Calculated properties

formula  system  theory  direction-averaged hole mass m_h (harmonic mean) [m_0]
WMo2S6 (tungsten molybdenum sulfide)  isolated sheet  PBEsol  0.525